Calculated properties

K3Pu2VS6 (#12) was studied in DFT (r2SCAN), where its net moment equals 1.00 μB per atom. YAl2 (P63/mmc) was studied in DFT (r2SCAN), where its nearest neighbours (Al–Al) equals 2.71 Å and its nearest neighbours (Y–Al) equals 3.23 Å. Within DFT (r2SCAN), CuScTiS4 (#74) is found to have a states at the Fermi level per eV per atom of its element (Cu 3d) of 0.041, a states at the Fermi level per eV per atom of its element (Sc 3d) of 0.008, a states at the Fermi level per eV per atom of its element (Ti 3d) of 0.061 and a states at the Fermi level per eV per atom of its element (S 3p) of 0.022. Sb on Sn's site in 2H-SnS2 (P-3m1) (in the growth that favours it most) was studied in r2SCAN+rVV10 with HSE06 band edges, where its formation energy with Fermi level at valence band top (charge +1) equals -0.97 eV, its formation energy with Fermi level at valence band top (charge 0) equals 0.47 eV and its formation energy with Fermi level at valence band top (charge -1) equals 2.29 eV.